Simulation summary

AgLuP2S6 [P-31c] was studied in MPB, on r2SCAN with the gap of HSE06, where its lower wavelength bound of a waveguide's anomalous-dispersion regime equals 653 nm.
Within MPB, on r2SCAN with the gap of HSE06, BeZn3Si4N8 [P2_1] is found to have a lower wavelength bound of a waveguide's anomalous-dispersion regime of 514 nm.
Sc4Sr3O9 [R3] was studied in MPB, on r2SCAN with the gap of HSE06, where its lower wavelength bound of a waveguide's anomalous-dispersion regime equals 638 nm.